First-principles data

* AgCo(SeO4)2 in C2/m: r2SCAN+U 4d orbital population per Ag atom (occupied states) 9.4, Ag 4d-band center vs. VBM (occupied states) -2.51 eV, 3d orbital population per Co atom (occupied states) 7.1, Co 3d-band center vs. VBM (occupied states) -2.47 eV, 4p orbital population per Se atom (occupied states) 1.4, Se 4p-band center vs. VBM (occupied states) -6.19 eV
* CoIr$_3$(111) slab in C2/m, monoclinic, CoIr$_3$-terminated, with CoIr$_3$ beneath: r²SCAN directionally averaged tensile surface stress 3.6 N/m